Computed values

Q: What does DFT (r2SCAN) give for monoclinic La2Ru2Sn in C2/c?
A: The volume of the conventional unit cell is 475.2 Å³ and the number of formula units Z is 4.

Q: What does HISS give for cubic Nb3CrC4 in Pm-3m?
A: The volume of the unit cell (8 atoms) is 85.19 Å³ and the volume per atom is 10.65 Å³.

Task: estimate the hybrid DFT (HSE06) result for Zr2PdAs3 in P-4m2.
Answer: unit cell volume 111.9 Å³ and number of atoms in the cell 6

Q: What does PET-MAD-S 1.6 (machine-learned potential) give for orthorhombic Sr2Au in Pnnm?
A: The unit cell volume is 248.0 Å³ and the number of formula units Z is 2.

Task: estimate the MACE-MPA-0 (machine-learned potential) result for tetragonal BaCaTi2O6 in P4mm.
Answer: volume of the unit cell 128.9 Å³ and number of atoms in the cell 10

Q: What does hybrid DFT (HSE06) give for orthorhombic K2Li4BiAs in Pmm2?
A: The volume of the conventional unit cell (Z = 1) is 209.4 Å³.

Q: What does MACE-MPA-0 (machine-learned potential) give for rhombohedral ScBiMn2O6 in R3?
A: The conventional cell volume (hexagonal axes) is 369.0 Å³ and the number of formula units Z is 3.

Task: estimate the DFT (r2SCAN) result for MgTi2Pt3 in P4/mmm.
Answer: unit cell volume 92.58 Å³ and number of atoms in the cell 6

Task: estimate the DFT-PBEsol result for Mn2Pt6Ni in Fmmm (remark: not the ground state).
Answer: unit-cell volume 504.1 Å³ and number of atoms in the cell 36

Task: estimate the DFT (r2SCAN) result for V2CrMn5B2 in P4/mbm.
Answer: unit cell volume (20 atoms) 220.2 Å³

Q: What does AM05 give for Sn4CuAu3 in P-3m1?
A: The conventional cell volume (Z = 1) is 173.5 Å³.

Task: estimate the PET-OMat-S+D3(BJ) (machine-learned potential) result for rhombohedral ZnIn2SiO6 in R-3.
Answer: cell volume V (hexagonal axes) 317.2 Å³, number of formula units Z 3 and volume per atom 10.57 Å³